DFT results

[PBEsol] CdHOBr [P63mc]: unit cell volume (8 atoms) = 128.0 Å³
[PET-OMat-S (machine-learned potential)] lanthanum chromium nickel oxide (La2CrNiO6) [R-3, #148]: unit cell volume (hexagonal axes, 30 atoms) = 361.9 Å³
[r2SCAN] MnZn15Ge16P32 [I-4, #82]: unit cell volume = 2556 Å³, number of formula units Z = 2
[r2SCAN] Sc2CuSb4 [P-4m2]: unit cell volume (Z = 1) = 161.9 Å³, volume per atom = 23.13 Å³
[r²SCAN+D3(BJ)] Nb3VO10 [Pm]: unit cell volume = 171.4 Å³, number of formula units Z = 1, volume per atom = 12.24 Å³
[PBE+D3(BJ)] Bi3InS3Se3 [R3m]: unit cell volume (hexagonal axes, 30 atoms) = 780.2 Å³
[MEAM (force field)] intermetallic MnFeNi2 [Pmm2, #25]: unit cell volume (Z = 3) = 139.2 Å³, volume per atom = 11.60 Å³
[vdW-DF] cesium rubidium calcium hydride (CsRbCa2H6) [Fm-3m, #225]: unit cell volume = 797.6 Å³, number of formula units Z = 4
[r²SCAN+SOC] intermetallic Ta3TiCu3 [P-6m2, #187]: unit cell volume = 105.1 Å³, number of atoms in the cell = 7
[r²SCAN+rVV10] tin sulfide (Sn3S4) [C2/m, #12]: unit cell volume (Z = 2) = 338.5 Å³
[HISS+SOC] intermetallic Ba2Au [P-3m1, #164]: unit cell volume (Z = 1) = 155.7 Å³
[SOGGA] YHfGa6 [P4/mmm]: unit cell volume (8 atoms) = 138.1 Å³
[GFN1-xTB (tight binding)] Ti4CN3 [Pmmm, #47]: unit cell volume (Z = 1) = 74.88 Å³
[HSE06] BaPtSbGe2 [Fmm2, #42]: unit cell volume (Z = 4) = 468.7 Å³
[PET-MAD-S 1.6 (machine-learned potential)] NaTl-type LiZn [Fd-3m]: unit cell volume (Z = 8) = 227.9 Å³
[PBEsol] lead tin titanium oxide (Pb3SnTi2O9) [Cm, #8]: unit cell volume = 385.1 Å³, number of atoms in the cell = 30, volume per atom = 12.84 Å³